stannite CuZn₂InS₄
functional: Boltzmann equation in r2SCAN
Wigner coherence term as a fraction of the total lattice thermal conductivity at 300 K (r2SCAN, Boltzmann transport): 1.45 %
highest-to-lowest directional ratio of lattice thermal conductivity κ_l at 300 K obtained by solving the BTE with r2SCAN force constants: 1.01
lowest directional κ_L at 300 K (r2SCAN): 13.6 W/(m K)
average phonon broadening relative to mode frequency at 300 K from the BTE with the r2SCAN functional: 1.55 %
average κ_L at 300 K (BTE, r2SCAN): 13.66 W/(m K)

Ga₂SiTe [I-42d]
functional: Boltzmann equation in r2SCAN
Wigner coherence term as a fraction of the total lattice thermal conductivity at 300 K (r2SCAN, Boltzmann transport): 0.88 %
highest-to-lowest directional ratio of lattice thermal conductivity κ_l at 300 K obtained by solving the BTE with r2SCAN force constants: 1.12
300 K lattice thermal conductivity (LTC) in the lowest-κ direction from r2SCAN Boltzmann transport calculations: 10.89 W/(m K)
average phonon broadening relative to mode frequency at 300 K from the BTE with the r2SCAN functional: 0.58 %
isotropic average of the lattice thermal conductivity at 300 K at the r2SCAN level: 11.79 W/(m K)